DFT results

Within r2SCAN, Al₂PtRhTi₂ [P-6m2] is found to have an interband ε2 (0.5 eV) of 99, an interband ε2 (0.75 eV) of 65, an interband ε2 (1 eV) of 44, an interband ε2 (1.25 eV) of 33, an interband ε2 (1.5 eV) of 26 and an interband ε2 (2 eV) of 21.
Within r2SCAN, Pt₇Y₃Ge₂ [Cmmm] is found to have an interband ε2 (3 eV) of 16 and an interband ε2 (5 eV) of 8.1.